Calculated properties

TaVO$_{4}$ [I4$_{1}$md]
functional: r2SCAN meta-GGA
volume of the conventional unit cell: 265.0 Å³
number of formula units Z: 4